At the r2SCAN level, Pd13Y3B2 in P6/mmm shows a plasma frequency ωp of 3.82 eV, a Fermi-surface rms average of vF of 5.17 ×10⁵ m/s, a product of electrical resistivity ρ and carrier mean free path λ of 18.1 ×10⁻¹⁶ Ω m², a smallest principal plasma frequency of 3.60 eV, a plasma frequency along the direction where it is highest of 4.24 eV and a figure of merit ρλ along the optimal transport axis of 16.0 ×10⁻¹⁶ Ω m². According to r2SCAN, AgGaAl in I4mm has a plasma frequency ωp of 9.35 eV, a Fermi-surface rms average of vF of 12.7 ×10⁵ m/s, a product of electrical resistivity ρ and carrier mean free path λ of 7.53 ×10⁻¹⁶ Ω m², a smallest principal plasma frequency of 8.41 eV, a plasma frequency along the direction where it is highest of 9.78 eV and a figure of merit ρλ along the optimal transport axis of 6.88 ×10⁻¹⁶ Ω m². At the r2SCAN level, NbFeN in P4/nmm shows a plasma frequency ωp of 4.85 eV, a Fermi-surface rms average of vF of 6.11 ×10⁵ m/s, a product of electrical resistivity ρ and carrier mean free path λ of 13.7 ×10⁻¹⁶ Ω m², a smallest principal plasma frequency of 2.41 eV, a plasma frequency along the direction where it is highest of 5.68 eV and a figure of merit ρλ along the optimal transport axis of 10.3 ×10⁻¹⁶ Ω m². According to r2SCAN, LiMg2Rh in Fm-3m has a plasma frequency ωp of 6.12 eV, a Fermi-surface rms average of vF of 8.37 ×10⁵ m/s and a product of electrical resistivity ρ and carrier mean free path λ of 11.4 ×10⁻¹⁶ Ω m². At the r²SCAN+rVV10 level, Tl5TaSe6 in C2/m shows a plasma frequency ωp of 1.97 eV, a Fermi-surface rms average of vF of 3.98 ×10⁵ m/s, a product of electrical resistivity ρ and carrier mean free path λ of 53.9 ×10⁻¹⁶ Ω m², a smallest principal plasma frequency of 1.68 eV, a plasma frequency along the direction where it is highest of 2.35 eV and a figure of merit ρλ along the optimal transport axis of 39.0 ×10⁻¹⁶ Ω m². According to r2SCAN, CaPd4In in F-43m has a plasma frequency ωp of 4.18 eV, a Fermi-surface rms average of vF of 5.19 ×10⁵ m/s and a product of electrical resistivity ρ and carrier mean free path λ of 15.0 ×10⁻¹⁶ Ω m². At the r2SCAN level, CaMgZn2Ga2 in P-3m1 shows a plasma frequency ωp of 5.20 eV, a Fermi-surface rms average of vF of 8.21 ×10⁵ m/s, a product of electrical resistivity ρ and carrier mean free path λ of 15.8 ×10⁻¹⁶ Ω m², a smallest principal plasma frequency of 5.07 eV, a plasma frequency along the direction where it is highest of 5.26 eV and a figure of merit ρλ along the optimal transport axis of 15.5 ×10⁻¹⁶ Ω m². According to r2SCAN, In7ZnMg4 in P-3m1 has a plasma frequency ωp of 7.16 eV, a Fermi-surface rms average of vF of 11.5 ×10⁵ m/s, a product of electrical resistivity ρ and carrier mean free path λ of 11.9 ×10⁻¹⁶ Ω m², a smallest principal plasma frequency of 5.06 eV, a plasma frequency along the direction where it is highest of 8.01 eV and a figure of merit ρλ along the optimal transport axis of 9.92 ×10⁻¹⁶ Ω m².